First-principles data

r²SCAN shifted to the HSE06 gap run on Y₂PoO₂ (I4/mmm) finished: theoretical absorption onset relative to the band gap = 1.16 eV, direct absorption edge (α = 10 μm⁻¹) = 2.55 eV, α_dir(589 nm) = 0.00 per μm, photovoltaic efficiency limit of a 0.5 μm film from direct optical transitions = 6.2 %
r²SCAN+rVV10 shifted to the HSE06 gap run on Rb₂NaNpS₄ (P2/m) finished: theoretical absorption onset relative to the band gap = 0.27 eV, direct absorption edge (α = 10 μm⁻¹) = 2.08 eV, photovoltaic efficiency limit of a 0.5 μm film from direct optical transitions = 21.1 %
r²SCAN shifted to the HSE06 gap run on ZnP4 (P41212) finished: theoretical absorption onset relative to the band gap = 0.04 eV, direct absorption edge (α = 10 μm⁻¹) = 1.88 eV, α_dir(589 nm) = 11 per μm, photovoltaic efficiency limit of a 0.5 μm film from direct optical transitions = 29.7 %
r²SCAN+U shifted to the HSE06 gap run on V3O5F (Pc) finished: theoretical absorption onset relative to the band gap = 0.02 eV, direct absorption edge (α = 10 μm⁻¹) = 1.78 eV, α_dir(589 nm) = 18 per μm, photovoltaic efficiency limit of a 0.5 μm film from direct optical transitions = 28.5 %
r²SCAN+rVV10 shifted to the HSE06 gap run on C20H26Cl6N6O4Pu (P-1) finished: theoretical absorption onset relative to the band gap = 1.15 eV, direct absorption edge (α = 10 μm⁻¹) = 4.56 eV, α_dir(589 nm) = 0.00 per μm, photovoltaic efficiency limit of a 0.5 μm film from direct optical transitions = 0.2 %
r²SCAN shifted to the HSE06 gap run on Rb2Co2PtS4 (Fmmm) finished: theoretical absorption onset relative to the band gap = 0.17 eV, direct absorption edge (α = 10 μm⁻¹) = 2.64 eV, α_dir(589 nm) = 0.00 per μm, photovoltaic efficiency limit of a 0.5 μm film from direct optical transitions = 15.7 %
r²SCAN shifted to the HSE06 gap run on Cs₄RhO₅ (I4) finished: theoretical absorption onset relative to the band gap = 0.03 eV, direct absorption edge (α = 10 μm⁻¹) = 2.70 eV, α_dir(589 nm) = 0.00 per μm, photovoltaic efficiency limit of a 0.5 μm film from direct optical transitions = 18.3 %
r²SCAN+rVV10 shifted to the HSE06 gap run on Tl2CdSnTe4 (I-42m) finished: theoretical absorption onset relative to the band gap = 0.64 eV, direct absorption edge (α = 10 μm⁻¹) = 1.90 eV, α_dir(589 nm) = 17 per μm, photovoltaic efficiency limit of a 0.5 μm film from direct optical transitions = 14.1 %
r²SCAN+U shifted to the HSE06 gap run on V₇(PO₄)₆ (P1̄) finished: theoretical absorption onset relative to the band gap = 0.00 eV, direct absorption edge (α = 10 μm⁻¹) = 1.40 eV, α_dir(589 nm) = 2.2 per μm, photovoltaic efficiency limit of a 0.5 μm film from direct optical transitions = 26.3 %
r²SCAN+U shifted to the HSE06 gap run on Sr₂EuFeO₅ (Fmmm) finished: theoretical absorption onset relative to the band gap = 0.00 eV, direct absorption edge (α = 10 μm⁻¹) = 2.37 eV, α_dir(589 nm) = 0.00 per μm, photovoltaic efficiency limit of a 0.5 μm film from direct optical transitions = 18.6 %
r²SCAN shifted to the HSE06 gap run on MgIn₂GeN₄ (I4̄2m) finished: theoretical absorption onset relative to the band gap = 0.02 eV, direct absorption edge (α = 10 μm⁻¹) = 2.98 eV, α_dir(589 nm) = 2.6 per μm, photovoltaic efficiency limit of a 0.5 μm film from direct optical transitions = 22.7 %
r²SCAN+U shifted to the HSE06 gap run on Mn₂P₃O₁₀ (P2₁/m) finished: theoretical absorption onset relative to the band gap = 0.04 eV, direct absorption edge (α = 10 μm⁻¹) = 0.55 eV, α_dir(589 nm) = 5.1 per μm, photovoltaic efficiency limit of a 0.5 μm film from direct optical transitions = 14.6 %
r²SCAN shifted to the HSE06 gap run on Na₂RhNpSe₄ (P2/m) finished: theoretical absorption onset relative to the band gap = 0.15 eV, direct absorption edge (α = 10 μm⁻¹) = 1.00 eV, α_dir(589 nm) = 16 per μm, photovoltaic efficiency limit of a 0.5 μm film from direct optical transitions = 20.9 %
r²SCAN shifted to the HSE06 gap + SOC run on Cs₆Po₂O (P3̄m1) finished: theoretical absorption onset relative to the band gap = 0.09 eV, direct absorption edge (α = 10 μm⁻¹) = 2.62 eV, α_dir(589 nm) = 2.4 per μm, photovoltaic efficiency limit of a 0.5 μm film from direct optical transitions = 22.3 %
r²SCAN shifted to the HSE06 gap + SOC run on PbSnIBr₃ (Cmcm) finished: theoretical absorption onset relative to the band gap = 0.28 eV, direct absorption edge (α = 10 μm⁻¹) = 2.97 eV, α_dir(589 nm) = 0.77 per μm, photovoltaic efficiency limit of a 0.5 μm film from direct optical transitions = 17.6 %
r²SCAN+rVV10 shifted to the HSE06 gap run on moschelite (HgI) (I4/mmm) finished: theoretical absorption onset relative to the band gap = 0.45 eV, direct absorption edge (α = 10 μm⁻¹) = 2.70 eV, α_dir(589 nm) = 0.00 per μm, photovoltaic efficiency limit of a 0.5 μm film from direct optical transitions = 8.1 %
r²SCAN+rVV10 shifted to the HSE06 gap run on K₂Ca₂AsP (P4mm) finished: theoretical absorption onset relative to the band gap = 0.27 eV, direct absorption edge (α = 10 μm⁻¹) = 2.89 eV, α_dir(589 nm) = 0.00 per μm, photovoltaic efficiency limit of a 0.5 μm film from direct optical transitions = 10.7 %
r²SCAN shifted to the HSE06 gap run on KIrS₂ (R3̄m) finished: theoretical absorption onset relative to the band gap = 0.19 eV, direct absorption edge (α = 10 μm⁻¹) = 2.99 eV, α_dir(589 nm) = 0.00 per μm, photovoltaic efficiency limit of a 0.5 μm film from direct optical transitions = 10.9 %
r²SCAN+rVV10 shifted to the HSE06 gap run on CsAmI₃ (Cmcm) finished: theoretical absorption onset relative to the band gap = 0.07 eV, direct absorption edge (α = 10 μm⁻¹) = 3.20 eV, α_dir(589 nm) = 0.30 per μm, photovoltaic efficiency limit of a 0.5 μm film from direct optical transitions = 19.0 %
r²SCAN shifted to the HSE06 gap run on K₂ScPuO₄ (P2/m) finished: theoretical absorption onset relative to the band gap = 0.03 eV, direct absorption edge (α = 10 μm⁻¹) = 3.03 eV, α_dir(589 nm) = 0.00 per μm, photovoltaic efficiency limit of a 0.5 μm film from direct optical transitions = 14.3 %
r²SCAN+U+rVV10 shifted to the HSE06 gap run on CuFeCl5 (P-1) finished: theoretical absorption onset relative to the band gap = 0.05 eV, direct absorption edge (α = 10 μm⁻¹) = 2.73 eV, α_dir(589 nm) = 0.00 per μm, photovoltaic efficiency limit of a 0.5 μm film from direct optical transitions = 11.1 %
r²SCAN+rVV10 shifted to the HSE06 gap run on Rb2AuAs (Cmcm) finished: theoretical absorption onset relative to the band gap = 0.51 eV, direct absorption edge (α = 10 μm⁻¹) = 2.39 eV, α_dir(589 nm) = 1.8 per μm, photovoltaic efficiency limit of a 0.5 μm film from direct optical transitions = 19.9 %
r²SCAN shifted to the HSE06 gap run on LiNp₂MoO₈ (Cmmm) finished: theoretical absorption onset relative to the band gap = 0.00 eV, direct absorption edge (α = 10 μm⁻¹) = 1.28 eV, α_dir(589 nm) = 8.1 per μm, photovoltaic efficiency limit of a 0.5 μm film from direct optical transitions = 32.4 %
r²SCAN+rVV10 shifted to the HSE06 gap run on Sr₅GeBi₂ (Pnma) finished: theoretical absorption onset relative to the band gap = 0.28 eV, direct absorption edge (α = 10 μm⁻¹) = 1.40 eV, α_dir(589 nm) = 35 per μm, photovoltaic efficiency limit of a 0.5 μm film from direct optical transitions = 16.0 %
r²SCAN shifted to the HSE06 gap run on Rb₃Tl₃SnO₈ (R3̄m) finished: theoretical absorption onset relative to the band gap = 0.71 eV, direct absorption edge (α = 10 μm⁻¹) = 3.62 eV, α_dir(589 nm) = 0.00 per μm, photovoltaic efficiency limit of a 0.5 μm film from direct optical transitions = 5.4 %
r²SCAN shifted to the HSE06 gap run on AgRhSnS₄ (Imma) finished: theoretical absorption onset relative to the band gap = 0.39 eV, direct absorption edge (α = 10 μm⁻¹) = 2.31 eV, α_dir(589 nm) = 3.2 per μm, photovoltaic efficiency limit of a 0.5 μm film from direct optical transitions = 17.3 %
r²SCAN shifted to the HSE06 gap run on LuCrOS₂ (C2/m) finished: theoretical absorption onset relative to the band gap = 0.83 eV, direct absorption edge (α = 10 μm⁻¹) = 2.59 eV, α_dir(589 nm) = 0.066 per μm, photovoltaic efficiency limit of a 0.5 μm film from direct optical transitions = 10.5 %
r²SCAN+U shifted to the HSE06 gap run on Cd₂NiPaO₆ (C2/m) finished: theoretical absorption onset relative to the band gap = 0.20 eV, direct absorption edge (α = 10 μm⁻¹) = 3.18 eV, α_dir(589 nm) = 0.00 per μm, photovoltaic efficiency limit of a 0.5 μm film from direct optical transitions = 13.3 %
r²SCAN+rVV10 shifted to the HSE06 gap run on Tl₄PuSe₄ (C2/m) finished: theoretical absorption onset relative to the band gap = 0.53 eV, direct absorption edge (α = 10 μm⁻¹) = 1.76 eV, α_dir(589 nm) = 9.1 per μm, photovoltaic efficiency limit of a 0.5 μm film from direct optical transitions = 10.7 %
r²SCAN+rVV10 shifted to the HSE06 gap run on CsCeTeS (P-6m2) finished: theoretical absorption onset relative to the band gap = 0.07 eV, direct absorption edge (α = 10 μm⁻¹) = 3.67 eV, α_dir(589 nm) = 0.00 per μm, photovoltaic efficiency limit of a 0.5 μm film from direct optical transitions = 10.1 %
r²SCAN+rVV10 shifted to the HSE06 gap run on VSe2 (P-6m2) finished: theoretical absorption onset relative to the band gap = 0.26 eV, direct absorption edge (α = 10 μm⁻¹) = 1.51 eV, α_dir(589 nm) = 39 per μm, photovoltaic efficiency limit of a 0.5 μm film from direct optical transitions = 17.2 %
r²SCAN+rVV10 shifted to the HSE06 gap run on K₂SeS₂ (Cmc2₁) finished: theoretical absorption onset relative to the band gap = 0.06 eV, direct absorption edge (α = 10 μm⁻¹) = 2.87 eV, α_dir(589 nm) = 1.7 per μm, photovoltaic efficiency limit of a 0.5 μm film from direct optical transitions = 20.6 %